First-principles data

Crystal & Symmetry & Case & Theory & Result \\
\hline
Ni2Te3 & R-3 & - & PBEsol+DMFT & maximum long-time d-shell magnetic moment in the paramagnetic phase 0.092 μB; largest instantaneous d-shell magnetic moment 1.005 μB; quasi-particle mass in units of the bare band mass 1.215 \\
Rh2NiGe & Fm-3m & (110) facet, 8.3 Å thick & PBEsol+DMFT & maximum long-time d-shell magnetic moment in the paramagnetic phase 0.703 μB; largest instantaneous d-shell magnetic moment 1.200 μB \\
Cr2B & Fddd & +2.4% biaxial strain in the (001) plane & PBEsol+DMFT & maximum long-time d-shell magnetic moment in the paramagnetic phase 0.234 μB; largest instantaneous d-shell magnetic moment 1.940 μB; quasi-particle mass in units of the bare band mass 1.270 \\
CaRuAs & P4/nmm & - & PBEsol+DMFT & maximum long-time d-shell magnetic moment in the paramagnetic phase 0.123 μB; largest instantaneous d-shell magnetic moment 1.452 μB; quasi-particle mass in units of the bare band mass 1.101 \\
RuCu4Au4 & I4/mmm & on the lattice of RuCu4Ni4 & PBEsol+DMFT & maximum long-time d-shell magnetic moment in the paramagnetic phase 0.342 μB; largest instantaneous d-shell magnetic moment 1.401 μB; quasi-particle mass in units of the bare band mass 1.191 \\
L12 MnNi3 & Pm-3m & +2% uniaxial strain along [110], other dimensions held & PBEsol+DMFT & maximum long-time d-shell magnetic moment in the paramagnetic phase 3.486 μB; largest instantaneous d-shell magnetic moment 3.656 μB \\
Ag2MoO4 & Fd-3m & - & PBEsol+DMFT & maximum long-time d-shell magnetic moment in the paramagnetic phase 0.045 μB; largest instantaneous d-shell magnetic moment 1.567 μB \\
NiVO4 & P2/c & at a pressure of 4.5 GPa & PBEsol+DMFT & maximum long-time d-shell magnetic moment in the paramagnetic phase 0.812 μB; largest instantaneous d-shell magnetic moment 1.399 μB; quasi-particle mass in units of the bare band mass 2.798 \\